Computed values

With r2SCAN+U, we obtain for Os2Al2Cu3SrO12 in Pn-3 a unit cell volume (40 atoms) of 396.0 Å³.

Calculations on TaSbO5 in Pm with DFT (LDA) yield a volume of the conventional unit cell (7 atoms) of 94.74 Å³.